Compound & Space group & Functional & CIELAB lightness L* & CIELAB a* (+ red, − green) & CIELAB yellow-blue coordinate b* & CIELAB chroma C* \\
\hline
tetragonal InAg7Sr2 & #115 & r2SCAN meta-GGA & 89 & 1 & 2 & 2 \\
orthorhombic Nb3Ta13 & #38 & r2SCAN meta-GGA & 70 & 9 & -4 & 10 \\
TbFeSi & P4/nmm & r2SCAN meta-GGA & 73 & 4 & 3 & 5 \\
orthorhombic Pt5IrTi2 & #55 & r2SCAN meta-GGA & 83 & 1 & -4 & 5 \\
orthorhombic Fe6Ti5Zr & #65 & r2SCAN meta-GGA & 81 & 1 & -1 & 1 \\
orthorhombic Pt2CoCaSi2 & #65 & r2SCAN meta-GGA & 77 & 4 & 6 & 7 \\
monoclinic Zn4PtRh & #12 & r2SCAN meta-GGA & 79 & 0.00 & 5 & 5 \\
Ca6PdIn5 & Immm & r2SCAN meta-GGA & 79 & 3 & 3 & 4 \\
tetragonal AuCu3Ca2Ge4 & #115 & r2SCAN meta-GGA & 80 & 5 & 24 & 25 \\
monoclinic ZnRuLa & #14 & r2SCAN meta-GGA & 80 & 2 & 2 & 3 \\
Rh2TaSi & I4/mmm & r2SCAN meta-GGA & 77 & -1 & 1 & 1 \\
tetragonal Sn3GaPd12 & #123 & r2SCAN meta-GGA & 85 & -1 & 3 & 3 \\
Nb14ZnSn & P4/mmm & r2SCAN meta-GGA & 82 & 1 & 6 & 6 \\
rhombohedral Bi2Ag9Sr & #166 & r2SCAN meta-GGA & 84 & 0.00 & 10 & 10 \\
monoclinic Zr8C2N & #12 & r2SCAN meta-GGA & 75 & 0.00 & 2 & 2 \\
orthorhombic PtIrHf & #63 & r2SCAN meta-GGA & 75 & 2 & -2 & 3 \\
tetragonal Zn5Ni4Co & #123 & r2SCAN meta-GGA & 79 & 1 & 12 & 12 \\
rhombohedral titanium ditelluride & #166 & r2SCAN+rVV10 & 64 & -3 & -2 & 4 \\
monoclinic YSrBa2Se4 & #10 & r2SCAN+rVV10 & 38 & -3 & -13 & 13 \\
monoclinic Y6Sb5Se & #12 & r2SCAN+rVV10 & 68 & 0.00 & 1 & 1 \\
cubic RhCa3Sr & #221 & r2SCAN meta-GGA & 77 & -1 & 4 & 4 \\
La5Zn4Ge & P4/mmm & r2SCAN meta-GGA & 82 & -4 & 4 & 6 \\
cubic V7Ge & #200 & r2SCAN meta-GGA & 83 & 0.00 & 6 & 6 \\
tetragonal NiCaAs2 & #129 & r2SCAN meta-GGA & 79 & 3 & 9 & 9 \\